Computed values

Q: What does r2SCAN+rVV10 give for amorphous Si₂₂.₃Al₉.₄Ti₃.₁O₆₅.₁ (remark: a learned potential made the glass)?
A: The density is 2.407 g cm⁻³, the E is 66.861 GPa, the mean coordination of the cations is 4.094, the mean bond length is 1.683 angstrom and the formation energy per atom is -3.017 eV per atom.

Task: estimate the r2SCAN result for BaCaHg2As2 (P-3m1).
Answer: density 7.403 g cm⁻³, avg. NN distance rNN 3.028 angstrom, lattice constant a 4.917 angstrom, c lattice constant 7.803 angstrom and avg. NN distance at the Hg site (3 neighbors) 2.853 angstrom

Task: estimate the r2SCAN result for Ru3Pd3Al5In (Cmm2).
Answer: density 8.465 g cm⁻³, avg. NN distance rNN 2.582 angstrom, lattice constant a 4.350 angstrom, lattice constant b 13.06 angstrom, c lattice constant 6.021 angstrom and avg. NN distance at the In site (14 neighbors) 2.857 angstrom

Q: What does r2SCAN+rVV10 give for amorphous Hf₁₁.₆Ta₇.₉Si₇.₃La₆.₃O₆₆.₉ (remark: a learned potential made the glass)?
A: The density is 6.971 g cm⁻³, the E is 97.453 GPa, the mean coordination of the cations is 5.837, the mean bond length is 2.104 angstrom and the formation energy per atom is -3.405 eV per atom.

Task: estimate the r2SCAN+U result for Ni₂LiO₄ (Imma, No. 74).
Answer: density 4.84 g cm⁻³ and decomposition energy (negative if stable) -8 meV atom⁻¹

Q: What does r2SCAN give for Pr24Mg7Nb (P4/mmm)?
A: The density is 5.86 g cm⁻³, the decomposition energy (negative if stable) is 81 meV atom⁻¹ and the density of states at the Fermi energy is 1.13 per eV per atom.

Task: estimate the r2SCAN+rVV10 result for amorphous Hf₁₅.₄Al₉.₇Ta₈.₄O₆₆.₄ (remark: a learned potential made the glass).
Answer: density 7.66 g cm⁻³

Task: estimate the r2SCAN+rVV10 result for Mn₃SiBi₂ (P-1, No. 2).
Answer: density 8.41 g cm⁻³, decomposition energy (negative if stable) 84 meV atom⁻¹, E_coh 3.51 eV per atom and density of states at the Fermi energy 0.46 per eV per atom

Task: estimate the r2SCAN result for TiO₂-II.
Answer: density 4.33 g cm⁻³, decomposition energy (negative if stable) 8 meV atom⁻¹ and E_coh 6.77 eV per atom
Experiment gives it a density of 4.37 g/cm³ (srilankite). Experiment gives TiO2 (phase not stated) a cohesive energy of 1916 kJ/mol (atomization enthalpy from thermochemical formation enthalpies).

Q: What does r2SCAN+rVV10 give for amorphous Si₁₈.₉Ca₁₅.₁P₃.₈O₆₂.₃ (remark: a learned potential made the glass)?
A: The density is 2.74 g cm⁻³.

Task: estimate the r2SCAN result for non-crystalline Co₀.₈₂Zr₀.₀₇B₀.₀₆Fe₀.₀₅ (remark: a learned potential made the glass; some cells are partly ordered).
Answer: density 8.44 g cm⁻³

Task: estimate the r2SCAN+rVV10 result for amorphous Si₂₀.₆Sr₁₃.₂Zr₇.₄O₃₈.₂N₂₀.₆ (remark: a learned potential made the glass).
Answer: density 3.928 g cm⁻³, E 93.929 GPa, mean coordination of the cations 5.254, mean bond length 2.183 angstrom and formation energy per atom -2.537 eV per atom